Computed values

Calculations on BaRh2Al5 (space group #71) with DFT (r2SCAN) yield an elastic modulus c44 of 37.7 GPa, an elastic modulus c55 of 36.2 GPa and an elastic modulus c66 of 61.6 GPa.